DFT results

Crystal & Functional & Remark & Result & expt. \\
\hline
cubic Si(110)/M'-type GdTaO$_{4}$(010) stack, fit 2 & r²SCAN+rVV10 with HSE06 band edges & 4f levels left out & valence band offset (Si relative to GdTaO$_{4}$) 4.29 eV; conduction band offset (Si relative to GdTaO$_{4}$) -0.194 eV & - \\
Pna21 ZnGeN2(100) on P-3m1 Hf2N2S(0001) & r²SCAN+rVV10 with HSE06 band edges & - & valence band offset (ZnGeN$_{2}$ relative to Hf$_{2}$N$_{2}$S) -0.836 eV; conduction band offset (ZnGeN$_{2}$ relative to Hf$_{2}$N$_{2}$S) 0.678 eV & - \\
P21/c Ba3As14(010) on F-43m GaAs(110) & r²SCAN+rVV10 with HSE06 band edges & - & valence band offset (Ba$_{3}$As$_{14}$ relative to GaAs) -0.946 eV; conduction band offset (Ba$_{3}$As$_{14}$ relative to GaAs) -0.493 eV & - \\
Fm-3m CsH(100) on F-43m InSb(110) & r²SCAN+rVV10 with HSE06 band edges & - & valence band offset (CsH relative to InSb) -1.09 eV; conduction band offset (CsH relative to InSb) 2.04 eV & - \\
cubic potassium hexachloroplatinate (111)/hexagonal molybdenum ditelluride (0001) stack & r²SCAN+rVV10 with HSE06 band edges & - & valence band offset (K$_{2}$PtCl$_{6}$ relative to MoTe$_{2}$) -2.26 eV; conduction band offset (K$_{2}$PtCl$_{6}$ relative to MoTe$_{2}$) -0.540 eV & - \\
γ-Ca$_{2}$GeO$_{4}$(100)/tetragonal BaTe$_{2}$(112) stack & r²SCAN+rVV10 with HSE06 band edges & - & valence band offset (Ca$_{2}$GeO$_{4}$ relative to BaTe$_{2}$) -4.23 eV; conduction band offset (Ca$_{2}$GeO$_{4}$ relative to BaTe$_{2}$) 0.15 eV & - \\
tetragonal InGaP$_{2}$(100) [zincblende (110)]/orthorhombic SrSnO$_{3}$(001) stack & r²SCAN+rVV10 with HSE06 band edges & - & valence band offset (InGaP$_{2}$ relative to SrSnO$_{3}$) 2.58 eV; conduction band offset (InGaP$_{2}$ relative to SrSnO$_{3}$) 0.79 eV & - \\
cubic ScNiSb(110)/cubic BaSe(100) stack & r²SCAN+rVV10 with HSE06 band edges & - & valence band offset (ScNiSb relative to BaSe) 2.60 eV; conduction band offset (ScNiSb relative to BaSe) 0.30 eV & - \\
cubic GaP(110)/cubic Si(110) stack & r²SCAN+rVV10 with dielectric-dependent hybrid r²SCAN band edges & - & valence band offset (GaP relative to Si) -0.48 eV & the interface of Si with GaP: valence band offset 0.8 eV (in size, photoemission) \\
Fm-3m NaCl(100) on R-3m SmSI(0001) & r²SCAN+rVV10 with HSE06 band edges & 4f levels left out & valence band offset (NaCl relative to SmSI) -0.800 eV; conduction band offset (NaCl relative to SmSI) 2.71 eV & - \\
Fd-3m ZnFe2O4(110) on Fddd Ag2SO4(011) & r²SCAN+rVV10 with HSE06 band edges & - & valence band offset (ZnFe$_{2}$O$_{4}$ relative to Ag$_{2}$SO$_{4}$) 0.38 eV; conduction band offset (ZnFe$_{2}$O$_{4}$ relative to Ag$_{2}$SO$_{4}$) 0.10 eV & - \\
Cmc21 BaZnF4(010) on Im-3 IrP3(110) & r²SCAN+rVV10 with HSE06 band edges & - & valence band offset (BaZnF$_{4}$ relative to IrP$_{3}$) -5.61 eV; conduction band offset (BaZnF$_{4}$ relative to IrP$_{3}$) 0.858 eV & - \\